Simulation summary

Q: What does PET-OMat-S+D3(BJ) (machine-learned potential) give for MgCd4S3Te2 in No. 119?
A: The conventional cell volume is 567.5 Å³, the number of formula units Z is 2 and the volume per atom is 28.38 Å³.

Q: What does r²SCAN give for CaNiGa3 in Pm-3m?
A: The conventional cell volume is 94.85 Å³, the number of atoms in the cell is 5 and the volume per atom is 18.97 Å³.

Q: What does HSE06+D3(BJ) give for ScAt3 in No. 63?
A: The conventional cell volume is 586.2 Å³ and the number of formula units Z is 4.

Q: What does MACE-MPA-0 (machine-learned potential) give for VPd2Au in No. 160?
A: The conventional cell volume (hexagonal axes, Z = 3) is 188.9 Å³.

Q: What does r2SCAN+D4 give for GaAl4N5 in No. 87?
A: The conventional cell volume is 167.9 Å³, the number of formula units Z is 2 and the volume per atom is 8.395 Å³.

Task: estimate the DFT-LDA result for Ti3STe5 in No. 156.
Answer: conventional cell volume (9 atoms) 215.9 Å³ and volume per atom 23.99 Å³

Task: estimate the GGA-PBE result for KCuCoS2 in Cccm.
Answer: conventional cell volume (20 atoms) 386.0 Å³ and volume per atom 19.30 Å³

Q: What does r²SCAN give for Ca4Y2InO4 in No. 139?
A: The conventional cell volume is 389.8 Å³ and the number of formula units Z is 2.

Q: What does GGA-PBEsol give for MnPd4CuGa2 in No. 123?
A: The conventional cell volume is 110.8 Å³ and the number of formula units Z is 1.

Q: What does r²SCAN give for CsPbH in No. 129?
A: The conventional cell volume is 253.7 Å³ and the number of formula units Z is 2.

Task: estimate the GGA-PBEsol result for In5GaS8 in No. 82.
Answer: conventional cell volume 637.3 Å³, number of formula units Z 2 and volume per atom 22.76 Å³

Task: estimate the r²SCAN result for Fe2NiB3 in R32 (remark: doubtful: a missing or small moment may come from starting with too little spin, or none).
Answer: conventional cell volume (hexagonal axes, Z = 3) 148.6 Å³ and volume per atom 8.256 Å³